| formula | space group | theory | result |
|---|---|---|---|
| tetragonal chromium nickel boride Cr₂NiB₂ | P4/mbm, #127 | r²SCAN | unit cell volume (Z = 2) 89.80 Å³ |
| rhombohedral Cs₂BaP₂O₆ | R3̄m, #166 | r2SCAN+rVV10 | unit cell volume (hexagonal axes) 622.7 Å³; number of formula units Z 3 |
| monoclinic CrAs₂O₇ | C2, #5 | r²SCAN | cell volume V (20 atoms) 237.8 Å³; volume per atom 11.89 Å³ |
| pyrite-type zinc fluoride | - | r²SCAN | cell volume V (12 atoms) 126.1 Å³ |
| cubic scandium ruthenium silicide ScRu₂Si | Fm3̄m, #225 | r²SCAN | volume of the unit cell 225.0 Å³; number of formula units Z 4 |
| W3MnB4 | Pmm2 | r²SCAN | unit cell volume 79.60 Å³; number of atoms in the cell 8; volume per atom 9.950 Å³ |
| rhombohedral intermetallic Zr₂V₃Cr | R3̄m, #166 | SCAN+rVV10 | volume of the unit cell (hexagonal axes, Z = 3) 283.8 Å³ |
| monoclinic B₂Br₃I₃ | Pm, #6 | HSE06+D3 | unit cell volume 319.9 Å³; number of formula units Z 1 |
| hexagonal niobium gallium carbide Nb₃GaC₂ | P6₃/mmc, #194 | GGA-PBEsol | unit cell volume (Z = 2) 157.0 Å³ |
| orthorhombic intermetallic MgPdAu₆ | Fmmm, #69 | r²SCAN | unit cell volume (32 atoms) 545.6 Å³ |
| La2O | P4/mmm | r²SCAN | volume of the conventional unit cell (Z = 1) 69.24 Å³ |
| hexagonal intermetallic Hf₆Zr₂Fe | P6̄2m, #189 | r²SCAN | conventional cell volume (Z = 1) 191.5 Å³ |